## trigonal AlSiS3 (P-31m, no. 162)
HISS results
unit cell volume (Z = 2): 189.7 Å³

## rhombohedral Ti2Co3Pt3 (R-3m, no. 166)
r²SCAN results
remark: doubtful
unit cell volume (hexagonal axes): 325.9 Å³
number of atoms in the cell: 24

## tetragonal PtCoSi (P4/nmm, no. 129)
HSE06 results
unit cell volume: 74.35 Å³
number of atoms in the cell: 6
volume per atom: 12.39 Å³

## tetragonal VPt6Zn (P4/mmm, no. 123)
r²SCAN results
unit cell volume (8 atoms): 117.8 Å³

## orthorhombic HfVIr (Imma, no. 74)
r²SCAN results
unit cell volume: 193.0 Å³
number of atoms in the cell: 12
volume per atom: 16.08 Å³

## orthorhombic Ba8SbP3 (Amm2, no. 38)
HSE06 results
unit cell volume: 909.7 Å³
number of formula units Z: 2

## monoclinic Tl2Cu3PdF12 (C2, no. 5)
r²SCAN results
unit cell volume (36 atoms): 562.3 Å³

## tetragonal Al2PAs (P-4m2, no. 115)
PET-OMAD-S (machine-learned potential) results
unit cell volume: 86.50 Å³
number of atoms in the cell: 4
volume per atom: 21.62 Å³

## alpha-WB (I4_1/amd, no. 141)
r²SCAN results
unit cell volume (Z = 8): 165.9 Å³

## Ca2AgPt3 (R-3m)
HSE06 results
unit cell volume (hexagonal axes, 18 atoms): 349.5 Å³

## hexagonal TaNbIr6 (P-6m2, no. 187)
r²SCAN results
unit cell volume: 119.0 Å³
number of formula units Z: 1

## tetragonal CsSrMn3As3 (P4/nmm, no. 129)
r2SCAN+rVV10 results
unit cell volume (16 atoms): 381.6 Å³

## 3R-MoTe2
rev-vdW-DF2 results
unit cell volume (hexagonal axes, Z = 3): 229.4 Å³

## Rb2TiBrCl5 (I4mm)
r²SCAN results
unit cell volume: 514.2 Å³
number of atoms in the cell: 18
volume per atom: 28.57 Å³

## orthorhombic BNH5I (Cmc2_1, no. 36)
HSE06+D3 results
unit cell volume: 409.0 Å³
number of atoms in the cell: 32

## rhombohedral Cu2Si (R-3m, no. 166)
MACE-MPA-0 (machine-learned potential) results
unit cell volume (hexagonal axes): 239.5 Å³
number of formula units Z: 6
volume per atom: 13.30 Å³

## tetragonal Hf2ZrSi2 (P4/mbm, no. 127)
r²SCAN results
unit cell volume: 181.9 Å³
number of formula units Z: 2

## orthorhombic Ca2BN2Cl (Pnma, no. 62)
PET-OMat-S (machine-learned potential) results
unit cell volume: 415.3 Å³
number of atoms in the cell: 24

## triclinic Rb2In2(Te4O10)(TeO3)2 (P-1, no. 2)
r²SCAN results
unit cell volume: 461.0 Å³
number of formula units Z: 1
volume per atom: 17.73 Å³

## Zn16O15N (Cm)
B3LYP results
unit cell volume: 787.2 Å³
number of atoms in the cell: 64

## monoclinic C12F8N4S2 (C2/m, no. 12)
r2SCAN+D3(BJ) results
unit cell volume: 658.5 Å³
number of formula units Z: 2
volume per atom: 12.66 Å³

## cubic PbMnO3
r2SCAN+rVV10 results
unit cell volume: 55.50 Å³
number of formula units Z: 1

## orthorhombic Mn4Co2CuAuAl8 (Fmmm, no. 69)
PET-OMat-S (machine-learned potential) results
unit cell volume (Z = 4): 843.3 Å³
volume per atom: 13.18 Å³

## Ca2ZnIn (Fm-3m)
r²SCAN results
unit cell volume: 424.5 Å³
number of atoms in the cell: 16
volume per atom: 26.53 Å³

## tetragonal TiTa3 (P4/nmm, no. 129)
PBEsol results
unit cell volume: 139.1 Å³
number of atoms in the cell: 8

## tetragonal BaCuZnGa2 (I-4m2, no. 119)
PET-MAD-S 1.6 (machine-learned potential) results
unit cell volume: 209.8 Å³
number of formula units Z: 2
volume per atom: 20.98 Å³

## orthorhombic Ti6Nb3FeCo2 (Cmmm, no. 65)
PET-OMat-S (machine-learned potential) results
unit cell volume (24 atoms): 369.1 Å³

## orthorhombic WReP2 (Pmm2, no. 25)
PBEsol results
unit cell volume: 56.50 Å³
number of formula units Z: 1
volume per atom: 14.12 Å³

## tetragonal LuTi2Ga4 (I4/mmm, no. 139)
HSE06 results
unit cell volume: 242.2 Å³
number of atoms in the cell: 14

## β-PbO
r2SCAN+rVV10 results
unit cell volume (8 atoms): 153.8 Å³
volume per atom: 19.22 Å³

## LaNi9Si3 (C2/m)
r²SCAN results
unit cell volume (26 atoms): 317.2 Å³

## rhombohedral AuCu3O2 (R-3m, no. 166)
PBEsol results
unit cell volume (hexagonal axes, Z = 3): 244.8 Å³